Simulation summary

Compound & Space group & Theory & r.m.s. velocity on the Fermi surface [10⁵ m/s] & ħω_p,a [eV] & ω$_p$,b [eV] & Intraband plasma frequency for c-axis polarisation [eV] \\
\hline
TiCo$_4$Al$_3$ & R$\bar{3}$m, rhombohedral & DFT (r2SCAN) & 4.21 & 3.58 & 3.58 & 3.17 \\
InS$_2$ & R3m, rhombohedral & DFT (r2SCAN) & 4.35 & 2.33 & 2.33 & 5.81 \\
Zr$_2$PTe & R3m, rhombohedral & DFT (r2SCAN) & 5.73 & 4.51 & 4.51 & 4.57 \\
CsBa2Bi2O7 & I4/mmm & DFT (r2SCAN) & 5.62 & 2.65 & 2.65 & 0.41 \\